Calculations on cubic In₄P₃Bi (space group No. 215) with revTPSS yield a volume of the conventional unit cell (Z = 1) of 229.5 Å³.
With PET-OMat-S (machine-learned potential), we obtain for cubic Cu₂NaRbH₄ (space group No. 216) a unit cell volume of 440.2 Å³ and a number of atoms in the cell of 32.
With r2SCAN, we obtain for Cs2Ag3H5 (space group C2/m) a volume of the unit cell (20 atoms) of 383.5 Å³ and a volume per atom of 19.17 Å³.
Calculations on full-Heusler GaFeCo₂ with r2SCAN yield a conventional cell volume of 182.4 Å³ and a number of atoms in the cell of 16.
Calculations on orthorhombic CrF₂ (space group No. 64) with r2SCAN+U yield a unit cell volume (24 atoms) of 327.8 Å³ and a volume per atom of 13.66 Å³.
Calculations on Pt7AgB (space group F-43m) with r2SCAN yield a cell volume V (Z = 4) of 532.4 Å³.
Calculations on cubic BiPtAs (space group No. 198) with LDA yield a unit cell volume of 250.4 Å³ and a number of formula units Z of 4.
Calculations on tetragonal perovskite TiPbO₃ with rev-vdW-DF2 yield a unit cell volume of 64.02 Å³, a number of formula units Z of 1 and a volume per atom of 12.80 Å³.
Calculations on Al3InSb2Bi2 (space group Fmm2) with PBE+D3(BJ) yield a cell volume V of 856.2 Å³ and a number of formula units Z of 4.
Calculations on trigonal CuLaS₂ (space group No. 156) with PBEsol+D3(BJ) yield a unit cell volume of 83.77 Å³ and a number of formula units Z of 1.
Calculations on cubic Co₃VN (space group No. 221) with PBE yield a volume of the conventional unit cell (Z = 1) of 52.74 Å³.
Calculations on orthorhombic GaAuMgCa (space group No. 36) with r2SCAN yield a cell volume (Z = 4) of 342.1 Å³.
With HSE06, we obtain for Ni4IrCu2 (space group C2/m) a volume of the unit cell of 159.9 Å³ and a number of atoms in the cell of 14.
Calculations on hexagonal Au₅Ba (space group No. 191) with PBEsol yield a unit cell volume of 128.9 Å³ and a number of atoms in the cell of 6.
With r2SCAN, we obtain for orthorhombic Al₃Ga₄Zn₃Ge₃N₁₃ (space group No. 20) a conventional cell volume of 1156 Å³ and a number of atoms in the cell of 104.
Calculations on LaSn2BiO6 (space group R-3) with PBEsol yield a unit cell volume (hexagonal axes, Z = 3) of 490.8 Å³.
Calculations on monoclinic Nb₇Ni₃O₂₀ (space group No. 8) with r2SCAN yield a cell volume (Z = 2) of 681.0 Å³ and a volume per atom of 11.35 Å³.
Calculations on Mg5ZnO6 (space group Cm) with SevenNet-0 (machine-learned potential) yield a cell volume V of 274.2 Å³ and a number of atoms in the cell of 24.
Calculations on cubic MnZn₃ (space group No. 221) with r2SCAN (remark: not the ground state; doubtful) yield a unit cell volume (4 atoms) of 55.43 Å³ and a volume per atom of 13.86 Å³.
Calculations on monoclinic Cd₄Mg₂S₄TeSe (space group No. 8) with PBEsol yield a volume of the unit cell of 625.4 Å³ and a number of formula units Z of 2.
Calculations on orthorhombic MnCuSeI (space group No. 24) with r2SCAN yield a volume of the conventional unit cell (16 atoms) of 422.1 Å³ and a volume per atom of 26.38 Å³.
With PET-OMat-S (machine-learned potential), we obtain for monoclinic GeSi₃O₈ (space group No. 10) a volume of the unit cell of 101.4 Å³ and a number of formula units Z of 1.
With r2SCAN, we obtain for orthorhombic GaCoGe (space group No. 62) a volume of the conventional unit cell (12 atoms) of 172.3 Å³.
Calculations on monoclinic Au₂MgSiS₂Se₂ (space group No. 5) with LDA yield a volume of the conventional unit cell (16 atoms) of 336.6 Å³.
With r2SCAN, we obtain for monoclinic Au₂Cu₃O₆ (space group No. 5) a unit cell volume (44 atoms) of 557.0 Å³ and a volume per atom of 12.66 Å³.
Calculations on U3Si (space group I4/mcm) with revPBE yield a cell volume of 311.5 Å³ and a number of atoms in the cell of 16.
With PBEsol, we obtain for SrMn2Ge2 (space group Fmmm) (remark: doubtful: it relaxed to a cell whose proportions differ from the given one's by over 8%) a volume of the conventional unit cell of 361.2 Å³, a number of formula units Z of 4 and a volume per atom of 18.06 Å³.
With r2SCAN+U, we obtain for orthorhombic W₂NbO₈ (space group No. 19) a volume of the conventional unit cell (44 atoms) of 610.3 Å³.
Calculations on Mg2Co3In (space group Cmmm) with PBEsol yield a volume of the unit cell of 164.3 Å³ and a number of atoms in the cell of 12.
With r2SCAN, we obtain for Sc6Mn2Ag (space group Immm) a conventional cell volume of 767.9 Å³, a number of atoms in the cell of 36 and a volume per atom of 21.33 Å³.
Calculations on tetragonal NbKO₃ (space group No. 99) with MACE-MPA-0 (machine-learned potential) yield a cell volume of 68.71 Å³ and a number of formula units Z of 1.
With rev-vdW-DF2, we obtain for MgCuO2 (space group P4mm) a cell volume (Z = 1) of 40.61 Å³.